[r²SCAN+U] MgNiO₂ (R3̄m): cell volume V (hexagonal axes) = 221.3 Å³, number of formula units Z = 6
[r2SCAN] Pb₂Zn₂SeTe₃ (P4̄m2): cell volume V (8 atoms) = 277.5 Å³
[PBEsol] ZnGa₂Po₃Te (Cm): cell volume V (14 atoms) = 441.8 Å³, volume per atom = 31.55 Å³
[r2SCAN] Y5Ga2As (I4/mcm): cell volume V = 803.5 Å³, number of atoms in the cell = 32
[LDA] MgSc₂Se₂S₂ (C2): cell volume V (Z = 2) = 353.7 Å³, volume per atom = 25.26 Å³
[PBEsol] Zn₂SnSe₂S₂ (C2): cell volume V (14 atoms) = 327.2 Å³
[LDA+U] Li2VF6 (P-31m): cell volume V (Z = 1) = 85.55 Å³
[r2SCAN] KLiSO4 (P31c): cell volume V (14 atoms) = 196.8 Å³
[r²SCAN+rVV10] GeTaSe₄ (Pm): cell volume V = 1758 Å³, number of formula units Z = 12
[r²SCAN+SOC] Rb₄ZrTiSb₄ (I222): cell volume V (20 atoms) = 849.7 Å³
[PBEsol] Mg2Zn2S3Se (R3m): cell volume V (hexagonal axes, 24 atoms) = 518.5 Å³, volume per atom = 21.60 Å³
[r²SCAN+rVV10+SOC] Pb3CdTeS3 (Pmmm): cell volume V (Z = 1) = 214.1 Å³
[HSE06] V2MnRu2Ir (I4/mmm) (remark: not the ground state): cell volume V (24 atoms) = 331.5 Å³
[PBE] Sn₅SbAs₆ (Cm): cell volume V (24 atoms) = 628.3 Å³
[r2SCAN] C-type scandium(III) oxide: cell volume V = 951.5 Å³, number of formula units Z = 16
[OFR2] HfAuGa (P6̄2m): cell volume V (Z = 3) = 158.9 Å³
[r2SCAN] Li2SrNb2O7 (I4/mmm): cell volume V (24 atoms) = 282.2 Å³, volume per atom = 11.76 Å³
[r2SCAN] CsNaZnS2 (C2/c): cell volume V = 526.4 Å³, number of formula units Z = 4
[r2SCAN] HfSe2 (P21/c): cell volume V = 279.8 Å³, number of atoms in the cell = 12
[PBEsol] Lu₅Sn₃ (P6₃/mcm): cell volume V = 407.5 Å³, number of formula units Z = 2
[PBEsol] ZrW₂TiSi₄ (Pm): cell volume V (8 atoms) = 118.6 Å³
[r2SCAN] Rb3Lu(O2)3 (P63/m): cell volume V = 412.8 Å³, number of atoms in the cell = 20
[PBEsol] Y2CO (R-3m): cell volume V (hexagonal axes) = 178.6 Å³, number of formula units Z = 3, volume per atom = 14.89 Å³
[r2SCAN] SrPt₄Si₄ (P4₂/nmc): cell volume V (18 atoms) = 306.4 Å³
[r2SCAN] PdCu₆ (R3̄m): cell volume V (hexagonal axes, Z = 3) = 252.4 Å³
[r²SCAN+rVV10] Th₅SiSb₃ (P6₃/mcm): cell volume V (Z = 2) = 505.8 Å³
[r2SCAN] WTi₈ (I4/mmm): cell volume V (Z = 2) = 306.6 Å³
[PBEsol] La₃RhPt₂Sn₃ (P6̄2m): cell volume V (9 atoms) = 205.5 Å³
[LDA] RbAlSbH (P6₃mc): cell volume V = 205.7 Å³, number of atoms in the cell = 8, volume per atom = 25.71 Å³
[PBE] AuSnF₈ (Cm): cell volume V (Z = 4) = 790.0 Å³
[PBE] vanadium disilicide (I4/mmm): cell volume V (6 atoms) = 77.57 Å³
[r2SCAN] LaCuSi₂ (R3̄m): cell volume V (hexagonal axes) = 227.3 Å³, number of atoms in the cell = 12